Calculated properties

When Cl8Cs3Mn2Tl [P-3m1] is calculated with r2SCAN+U+rVV10 shifted to the HSE06 gap, the static index of refraction (electronic only) is 1.70, the high-frequency dielectric constant is 2.90, the index of refraction n for 589 nm light is 1.73, the Δn (long-wavelength limit) is 0.051, the 589 nm birefringence is 0.055 and the Abbe number is 31.
We ran r2SCAN+rVV10 shifted to the HSE06 gap on Na2LiSbCl6 [R3] and found that its static index of refraction (electronic only) is 1.90, its high-frequency dielectric constant is 3.62, its index of refraction n for 589 nm light is 1.97, its Δn (long-wavelength limit) is 0.001, its 589 nm birefringence is 0.003 and its Abbe number is 17.
We ran r2SCAN shifted to the HSE06 gap on Cu2NpRa2S5 [C2/m] and found that its static index of refraction (electronic only) is 2.54, its high-frequency dielectric constant is 6.43, its index of refraction n for 589 nm light is 2.98, its Δn (long-wavelength limit) is 0.267, its 589 nm birefringence is 0.594 and its optical absorption edge at 1 μm⁻¹ (direct transitions only) is 1.92 eV.
We ran r2SCAN shifted to the HSE06 gap on K2NaHgF6 [P21/c] and found that its static index of refraction (electronic only) is 1.69, its high-frequency dielectric constant is 2.86, its index of refraction n for 589 nm light is 1.64, its Δn (long-wavelength limit) is 0.128, its 589 nm birefringence is 0.261 and its optical absorption edge at 1 μm⁻¹ (direct transitions only) is 1.41 eV.
We ran r2SCAN+rVV10 shifted to the HSE06 gap on C10H4F2 [P2_1/c] and found that its static index of refraction (electronic only) is 1.91, its high-frequency dielectric constant is 3.64, its index of refraction n for 589 nm light is 2.01, its Δn (long-wavelength limit) is 0.529, its 589 nm birefringence is 0.633 and its Abbe number is 10.
When α-samarium metaborate is calculated with r2SCAN shifted to the HSE06 gap, the static index of refraction (electronic only) is 1.73, the high-frequency dielectric constant is 3.01, the index of refraction n for 589 nm light is 1.75, the Δn (long-wavelength limit) is 0.072, the 589 nm birefringence is 0.075 and the Abbe number is 71.
We ran r2SCAN+U+rVV10 shifted to the HSE06 gap on Cl7Mo3Se [P3m1] and found that its static index of refraction (electronic only) is 2.23, its high-frequency dielectric constant is 4.95, its index of refraction n for 589 nm light is 2.40, its Δn (long-wavelength limit) is 0.127, its 589 nm birefringence is 0.181 and its optical absorption edge at 1 μm⁻¹ (direct transitions only) is 2.46 eV.
We ran r2SCAN shifted to the HSE06 gap on phosphorus oxynitride [Cc] and found that its static index of refraction (electronic only) is 1.72, its high-frequency dielectric constant is 2.96, its index of refraction n for 589 nm light is 1.74, its Δn (long-wavelength limit) is 0.151, its 589 nm birefringence is 0.163 and its Abbe number is 59.
We ran r2SCAN+rVV10 shifted to the HSE06 gap on C4H12N4O6 [C2/c] and found that its static index of refraction (electronic only) is 1.59, its high-frequency dielectric constant is 2.54, its index of refraction n for 589 nm light is 1.61, its Δn (long-wavelength limit) is 0.191, its 589 nm birefringence is 0.205 and its Abbe number is 52.
When C7H14Cl2N4O2Zn [P-1] is calculated with r2SCAN+rVV10 shifted to the HSE06 gap, the static index of refraction (electronic only) is 1.65, the high-frequency dielectric constant is 2.71, the index of refraction n for 589 nm light is 1.67, the Δn (long-wavelength limit) is 0.141, the 589 nm birefringence is 0.151 and the Abbe number is 45.
When GdLiS2 [R-3m] is calculated with r2SCAN shifted to the HSE06 gap, the static index of refraction (electronic only) is 2.36, the high-frequency dielectric constant is 5.58, the index of refraction n for 589 nm light is 2.50, the Δn (long-wavelength limit) is 0.104, the 589 nm birefringence is 0.129 and the Abbe number is 13.
We ran r2SCAN+rVV10 shifted to the HSE06 gap on CuGaI2Br2 [C2] and found that its static index of refraction (electronic only) is 2.06, its high-frequency dielectric constant is 4.24, its index of refraction n for 589 nm light is 2.15, its Δn (long-wavelength limit) is 0.060, its 589 nm birefringence is 0.080 and its Abbe number is 15.
We ran r2SCAN+rVV10 shifted to the HSE06 gap on CsI6LaSn [P312] and found that its static index of refraction (electronic only) is 2.04, its high-frequency dielectric constant is 4.15, its index of refraction n for 589 nm light is 2.15, its Δn (long-wavelength limit) is 0.038, its 589 nm birefringence is 0.064 and its Abbe number is 11.
When C32H32N2O4Zn [C2] is calculated with r2SCAN+rVV10 shifted to the HSE06 gap, the static index of refraction (electronic only) is 1.81, the high-frequency dielectric constant is 3.27, the index of refraction n for 589 nm light is 1.89, the Δn (long-wavelength limit) is 0.281, the 589 nm birefringence is 0.316 and the Abbe number is 8.8.
When C12H8MnN10 [P-1] is calculated with r2SCAN+rVV10 shifted to the HSE06 gap, the static index of refraction (electronic only) is 1.74, the high-frequency dielectric constant is 3.04, the index of refraction n for 589 nm light is 1.78, the Δn (long-wavelength limit) is 0.329, the 589 nm birefringence is 0.352 and the Abbe number is 30.
We ran r2SCAN+rVV10 shifted to the HSE06 gap on Cs4B2S5 [Cm] and found that its static index of refraction (electronic only) is 1.86, its high-frequency dielectric constant is 3.46, its index of refraction n for 589 nm light is 1.92, its Δn (long-wavelength limit) is 0.161, its 589 nm birefringence is 0.200 and its Abbe number is 19.
We ran r2SCAN shifted to the HSE06 gap on Li4Ba3As4 [Immm] and found that its static index of refraction (electronic only) is 2.88, its high-frequency dielectric constant is 8.29, its index of refraction n for 589 nm light is 3.16, its Δn (long-wavelength limit) is 0.118, its 589 nm birefringence is 0.221 and its optical absorption edge at 1 μm⁻¹ (direct transitions only) is 1.57 eV.
When Mg2HfZrN4 [P2/m] is calculated with r2SCAN shifted to the HSE06 gap, the static index of refraction (electronic only) is 2.65, the high-frequency dielectric constant is 7.00, the index of refraction n for 589 nm light is 2.83, the Δn (long-wavelength limit) is 0.210, the 589 nm birefringence is 0.249 and the optical absorption edge at 1 μm⁻¹ (direct transitions only) is 3.18 eV.
We ran r2SCAN+U shifted to the HSE06 gap on Ba2MnTaO6 [I4/mmm] and found that its static index of refraction (electronic only) is 2.12, its high-frequency dielectric constant is 4.50, its index of refraction n for 589 nm light is 2.19, its Δn (long-wavelength limit) is 0.132, its 589 nm birefringence is 0.169 and its optical absorption edge at 1 μm⁻¹ (direct transitions only) is 3.00 eV.
When FeLi2O4Sn [C2/c] is calculated with r2SCAN+U shifted to the HSE06 gap, the static index of refraction (electronic only) is 1.93, the high-frequency dielectric constant is 3.71, the index of refraction n for 589 nm light is 1.98, the Δn (long-wavelength limit) is 0.033, the 589 nm birefringence is 0.044 and the optical absorption edge at 1 μm⁻¹ (direct transitions only) is 3.25 eV.
Experiment gives La2Si2O7 (phase not stated) a refractive index of 1.752 (at 589 nm, least principal value). We ran r2SCAN shifted to the HSE06 gap on lanthanum disilicate [P2_1/c] and found that its static index of refraction (electronic only) is 1.75, its high-frequency dielectric constant is 3.06, its index of refraction n for 589 nm light is 1.77, its Δn (long-wavelength limit) is 0.058, its 589 nm birefringence is 0.061 and its Abbe number is 56.
We ran r2SCAN+U shifted to the HSE06 gap on SrCr(PO4)2 [P-1] and found that its static index of refraction (electronic only) is 1.94, its high-frequency dielectric constant is 3.75, its index of refraction n for 589 nm light is 2.07, its Δn (long-wavelength limit) is 0.271, its 589 nm birefringence is 0.492 and its optical absorption edge at 1 μm⁻¹ (direct transitions only) is 1.83 eV.
When Cs2F8Pb [C2/m] is calculated with r2SCAN shifted to the HSE06 gap, the static index of refraction (electronic only) is 1.35, the high-frequency dielectric constant is 1.82, the index of refraction n for 589 nm light is 1.36, the Δn (long-wavelength limit) is 0.036, the 589 nm birefringence is 0.037 and the Abbe number is 65.
We ran r2SCAN+rVV10 shifted to the HSE06 gap on C8H14N2O7 [P-1] and found that its static index of refraction (electronic only) is 1.62, its high-frequency dielectric constant is 2.64, its index of refraction n for 589 nm light is 1.64, its Δn (long-wavelength limit) is 0.155, its 589 nm birefringence is 0.166 and its Abbe number is 47.
We ran r2SCAN+rVV10 shifted to the HSE06 gap on C10H14Cl2N4OZn [P-1] and found that its static index of refraction (electronic only) is 1.72, its high-frequency dielectric constant is 2.95, its index of refraction n for 589 nm light is 1.75, its Δn (long-wavelength limit) is 0.234, its 589 nm birefringence is 0.262 and its Abbe number is 29.
We ran r2SCAN+rVV10 shifted to the HSE06 gap on C14H20N2O2S [P21] and found that its static index of refraction (electronic only) is 1.71, its high-frequency dielectric constant is 2.92, its index of refraction n for 589 nm light is 1.74, its Δn (long-wavelength limit) is 0.157, its 589 nm birefringence is 0.180 and its Abbe number is 36.
We ran r2SCAN+U shifted to the HSE06 gap on RbBa2Mn2F11 [I4/mmm] and found that its static index of refraction (electronic only) is 1.50, its high-frequency dielectric constant is 2.25, its index of refraction n for 589 nm light is 1.51, its Δn (long-wavelength limit) is 0.048, its 589 nm birefringence is 0.051 and its Abbe number is 55.
When PmPrSe4Tl2 [P2/m] is calculated with r2SCAN+rVV10 shifted to the HSE06 gap, the static index of refraction (electronic only) is 2.73, the high-frequency dielectric constant is 7.46, the index of refraction n for 589 nm light is 3.00, the Δn (long-wavelength limit) is 0.037, the 589 nm birefringence is 0.048 and the optical absorption edge at 1 μm⁻¹ (direct transitions only) is 2.63 eV.
We ran r2SCAN shifted to the HSE06 gap on CdO6WZr [P4_2nm] and found that its static index of refraction (electronic only) is 2.23, its high-frequency dielectric constant is 4.97, its index of refraction n for 589 nm light is 2.32, its Δn (long-wavelength limit) is 0.009, its 589 nm birefringence is 0.007 and its Abbe number is 19.
We ran r2SCAN shifted to the HSE06 gap on AmO4Sr [Pbcm] and found that its static index of refraction (electronic only) is 2.32, its high-frequency dielectric constant is 5.38, its index of refraction n for 589 nm light is 2.75, its Δn (long-wavelength limit) is 0.111, its 589 nm birefringence is 0.620 and its optical absorption edge at 1 μm⁻¹ (direct transitions only) is 1.86 eV.
We ran r2SCAN+rVV10 shifted to the HSE06 gap on AuS2Sb [C2/c] and found that its static index of refraction (electronic only) is 2.85, its high-frequency dielectric constant is 8.13, its index of refraction n for 589 nm light is 3.19, its Δn (long-wavelength limit) is 0.127, its 589 nm birefringence is 0.145 and its optical absorption edge at 1 μm⁻¹ (direct transitions only) is 2.35 eV.
When BaFeO6Rh [P312] is calculated with r2SCAN+U shifted to the HSE06 gap, the static index of refraction (electronic only) is 2.65, the high-frequency dielectric constant is 7.02, the index of refraction n for 589 nm light is 3.00, the Δn (long-wavelength limit) is 0.359, the 589 nm birefringence is 0.246 and the optical absorption edge at 1 μm⁻¹ (direct transitions only) is 1.80 eV.